DFT results

## monoclinic IrYCa2O6 (P2_1/c), 193Ir Mössbauer effect
r2SCAN results
iridium isomer shift referenced to metallic iridium: -0.11 mm/s

## monoclinic C9H14Cl6N2O4 (P2_1)
r2SCAN+D3(BJ) results
electron effective mass: 2.81 m0

## monoclinic Pt2Ba6HI3 (C2/m)
r2SCAN+rVV10 results
per-atom electron population of the occupied Ba(5p) states: 6.0
occupied Ba 5p band center relative to the Fermi level: -14.45 eV
per-atom electron population of the occupied Pt(5d) states: 9.5
occupied Pt 5d band center relative to the Fermi level: -3.15 eV
per-atom electron population of the occupied H(1s) states: 1.6
occupied H 1s band center relative to the Fermi level: -4.03 eV

## hexagonal ZnAgZr (P6_3/mmc)
r2SCAN results
unscreened plasma frequency: 4.64 eV
RMS Fermi velocity: 5.62 ×10⁵ m/s
ρλ: 13.5 ×10⁻¹⁶ Ω m²
lowest free-carrier plasma energy: 2.63 eV
ħω_p (max): 7.12 eV
product of bulk resistivity and mean free path (ρ0λ) along the optimal axis: 6.05 ×10⁻¹⁶ Ω m²

## tetragonal Ga2In3Sc2N7 (I4mm), at 4 GPa
r2SCAN results
lattice constant a: 3.181 Å
lattice constant c: 31.29 Å
ρ: 7.050 g/cm³
nearest-neighbor distance averaged over all atoms: 2.177 Å
shortest Sc–neighbor distance in the first coordination shell: 2.108 Å
longest center-to-vertex distance in the Sc coordination polyhedron: 2.324 Å

## trigonal Pt2Re2Se5Te3 (P3m1)
r2SCAN+rVV10 results
remark: doubtful
volume: 23.1 Å3/atom

## monoclinic Cs4O2F3 (C2/c)
r2SCAN+rVV10 results
μ_0M_s: 0.052 T

## BaHI2 (C2/m)
r2SCAN+rVV10 results
hole effective mass at 12° from the a* axis: 0.73 m0
mh* (∥ b): 1.5 m0
effective mass of holes at 12° to the c-axis: 3.1 m0

## tetragonal ZnPtMg2Ba (I4mm)
r2SCAN results
magnitude of e²qQ/h at the Mg site: 5.17 MHz
highest zero-field quadrupole resonance frequency of the Mg nuclei: 1.47 MHz
electric field gradient Vzz at Zn: -6.10 ×10²¹ V/m²
electric field gradient asymmetry η at the zinc nucleus: 0.00
magnitude of e²qQ/h at the Zn site: 18.0 MHz
highest zero-field quadrupole resonance frequency of the Zn nuclei: 5.40 MHz

## cubic cesium manganese ferrocyanide (Fm-3m)
r2SCAN results
effective density of states in the valence band at 300 K: 1.5e+21 per cm³
VB1–VB2 splitting in the spin channel of the VBM: 0.00 eV
energy separation between the spin-up and spin-down valence-band maxima: 0.84 eV

## La2NiSnO6 (P21/c)
r2SCAN results
calculated minimum direct band gap: 2.86 eV

## orthorhombic Au3PtNb12 (Pmmm)
r2SCAN results
formation energy per atom: -0.21 eV/atom

## orthorhombic V2NbC (Cmcm)
PBEsol results
lowest zone-center optical phonon frequency (negative if imaginary): 176.5 cm-1
EPC constant λ: 0.261
mean free path of electrons at 300 K: 7.927 nm

## iron-copper-boron metallic glass (61 at.% Fe, 10 at.% Cu and 29 at.% B)
r2SCAN results
remark: a learned potential made the glass; this method failed its lab check
lattice component of the thermal conductivity at 300 K: 0.84 W/m-K

## monoclinic WGaCdO5 (C2/c)
r2SCAN+U results
magnitude of the W spin magnetic moment with spin-orbit coupling: 0.43 μB
net spin magnetisation including spin-orbit coupling: 0.97 μB per formula unit

## monoclinic Al3Mn4W2C3 (C2/c)
r2SCAN results
magnitude of the Mn spin magnetic moment with spin-orbit coupling: 2.67 μB

## Ca3Hf2ZrN6 (C2/m), at 600 K
r2SCAN results
median free path of the heat carriers: 15 nm
median vg (heat carriers): 3.7 km/s
median τ of heat-carrying phonons: 3.9 ps

## monoclinic TaCeSr2O6 (P2_1/c)
HSE06 results
magnitude of the largest Ce magnetic moment within atomic spheres: 0.93 μB

## BaCr gate on amorphous hafnium oxide
r2SCAN results
remark: a learned potential made the glass; this method failed a lab check: effective work function on HfO₂
effective work function of the metal on the dielectric: 3.293 eV

## Rh6InGa5 (Cmmm)
r2SCAN results
resistivity–mean free path product along the worst axis: 15.3 ×10⁻¹⁶ Ω m²

## monoclinic AgTeS2O8 (C2/m)
r2SCAN+rVV10 results
formation energy per atom: -1.08 eV/atom

## C9H16ClCuNO8 (P-1)
r2SCAN+rVV10 results
volume: 9.5 Å3/atom

## MgIn2Te4 (R-3m), at 300 K
r2SCAN+rVV10 results
phonon thermal conductivity: 3.5 W/m-K
κ_lat without phonon-isotope scattering: 3.5 W/m-K
phonon thermal conductivity κph in grains of size 100 nm: 2.3 W/m-K
lattice thermal diffusivity αL: 3.0 mm²/s
heat capacity at constant volume (Cv): 1.17 MJ/(m³ K)
heat-capacity-weighted relative anharmonic linewidth (% of phonon frequency): 3.8

## tetragonal Au2RuOs3Sc6 (I4mm)
r2SCAN results
ρ: 10.70 g/cm³
nearest-neighbor distance averaged over all atoms: 2.776 Å
lattice constant a: 4.627 Å
lattice constant c: 19.37 Å
average bond length from Ru to its 8 closest atoms: 2.777 Å
average bond length from Os to its 8 closest atoms: 2.776 Å

## monoclinic InSbSe (Cm)
r2SCAN+rVV10 results
average QTAIM atomic volume of In: 22.0 Å^3
average QTAIM atomic volume of Sb: 33.1 Å^3
average QTAIM atomic volume of Se: 33.3 Å^3

## monoclinic Ta2SnMg2O8 (C2/c)
r2SCAN results
effective mass of holes at 11° to the c-axis: 3.5 m0
hole effective mass at 11° from the a* axis: 7.4 m0
mh* (∥ b): 14 m0

## monoclinic ScAgCaS3 (P2_1/m), Ca_Sc
r2SCAN with HSE06 band edges results
acceptor ionization energy (0/-): 0.02 eV
(0/-) acceptor level below the conduction band: 1.54 eV

## tungsten (110)/β-gallia-structured alumina (100) interface
r2SCAN+rVV10 results
remark: this method failed a lab check: a work of adhesion's change between two substrates
ideal work of separation (W_sep): 0.90 J/m²
work of adhesion (capped at twice the metal surface energy): 0.90 J/m²
Young contact angle θY: 140 deg

## rhombohedral Sc7LuO4 (R3m)
r2SCAN results
ρ: 4.84 g/cm³
energy above the convex hull of competing phases: 112 meV per atom
cohesive energy per atom: 5.69 eV/atom
N(EF): 0.40 per eV per atom

## trigonal Cm2SiI2 (P-3m1)
r2SCAN+rVV10 results
ε2^inter(3 eV): 4.2
ε2^inter(5 eV): 6.8

## HfTcPtAl (F-43m)
HSE06 results
calculated bandgap: 0.50 eV

## orthorhombic ordered ZnSe0.75Te0.25 (Pmm2)
rVV10 results
volume: 24.4 Å3/atom